Compound  Space group  Case  Functional  Remark  Result  lab value
hexagonal KRh6As4  P-6m2, hexagonal  -  LDA  -  calculated density 9.57 g cm⁻³; total DOS at the Fermi energy 0.44 per eV per atom  -
Zn2GeTe4  I-42m  (101) surface, 16.0 Å film  HSEsol  doubtful: it includes the strain energy of another functional's geometry  surface energy per unit area 0.28 J m-2  -
rhombohedral VHfTaS6  R3, rhombohedral  in the VHfTaSe6 lattice  r2SCAN+D3(BJ)  -  total magnetic moment per atom 0.22 Bohr magnetons per atom  -
triclinic Cu23Ag17  P1, triclinic  -  r²SCAN  -  calculated density 9.75 g cm⁻³; E_compound − E_competing phases 115 meV per atom; energy of cohesion 3.34 eV per atom; total DOS at the Fermi energy 0.28 per eV per atom  -
RuIr3Si2  Pmc21  -  r²SCAN  -  resistivity–mean free path product along the worst axis 22.8 ×10⁻¹⁶ Ω m²  -
hexagonal LaCuSn  P63/mmc, hexagonal  -  r2SCAN + spin-orbit coupling  The undoped crystal's own electrons and holes change the coefficient by 10 μV/K or more up to 10²⁰ per cm³ at 300 K, up to 10²¹ at 600 K and up to 10²¹ at 900 K, and the second set's often at heavier doping and lower temperature too. Those values, of which some even have their sign reversed, hang on the overlap, and on giving electrons and holes the same relaxation time. r2SCAN can close a real gap. HSE06 gives these bands no gap  intrinsic Seebeck coefficient along the a axis at 300 K -15 uV/K; intrinsic Seebeck coefficient along the a axis at 600 K -24 uV/K; intrinsic Seebeck coefficient along the a axis at 900 K -25 uV/K; thermopower S (undoped, c direction, 300 K) 10 uV/K; thermopower S (undoped, c direction, 900 K) -16 uV/K  -
scheelite-type CaMoO4  I41/a  -  RPBE  -  enthalpy of formation -2.42 eV per atom  formation enthalpy = -372.3 kcal/mol (298 K)
Cs2Pd2RhS4  Fmmm  -  r2SCAN+rVV10  -  enthalpy of formation -0.85 eV per atom  -
monoclinic MgCoSi2O6  C2/c, monoclinic  -  r2SCAN+U  -  average Bader charge of Mg 1.77 e; average Bader charge of Co 1.46 e; average Bader charge of Si 3.33 e; average Bader charge of O -1.65 e  -
Pd5Si  C2/m  -  r²SCAN  -  elastic constant C46 7.6 GPa  -
orthorhombic BaZnZr2N4  Cmcm, orthorhombic  negative charge carriers (e⁻)  HSE06 + spin-orbit coupling  -  S at carrier concentration 1e+18 cm⁻³ and T = 300 K -414 uV/K; S at carrier concentration 1e+19 cm⁻³ and T = 300 K -223 uV/K; S at carrier concentration 1e+20 cm⁻³ and T = 300 K -75 uV/K  -
tetragonal spinel lithium zinc niobate  -  (110) surface plane, outermost layer half a plane of Zn, subsurface Li2O2  r²SCAN  -  out-of-plane displacement of outer zinc atoms (positive away from the slab centre) -0.63 Å  -
rhombohedral Zr3Co11Cd2B2  R-3m, rhombohedral  -  r²SCAN  -  bulk modulus K 166 GPa  -
tetragonal TlAgI2  I4/mcm, tetragonal  -  GW (G₀W₀@r2SCAN)  -  calculated min. direct gap 2.71 eV; QP weight at the VBM 0.79; QP weight at the CBM 0.81; calculated band gap with SOC 2.38 eV; calculated minimum direct band gap with spin-orbit coupling 2.38 eV  -
tetragonal AgCuZnSiSe4  I-4, tetragonal  biaxial ε∥ = -0.5%, (100) plane  HSE12  -  minimum optical phonon frequency ω_min at the Γ point (imaginary modes negative) 52.10 cm^-1  -
Im-3m Na(100) on I4/mcm Mo2B(001), fit 4  -  -  r2SCAN+rVV10  -  work per unit area to separate the interface into two free surfaces 1.31 J m-2; shortest nearest-neighbour distance across the interface 2.93 Å; contact potential difference Φ(Na) − Φ(Mo2B) -2.27 eV  -